- Sb2TeS2 (space group R3m): r2SCAN+rVV10 shear modulus 20.6 GPa, elastic modulus (E) 52.1 GPa, Poisson's ratio (μ) 0.26, ρ 5.38 g/cm3, hydrostatic bulk modulus 33.0 GPa, A_U 1.6
- MgSe (space group P42/mnm): PBEsol (remark: without LO-TO splitting) top zone-centre optical mode 310 cm-1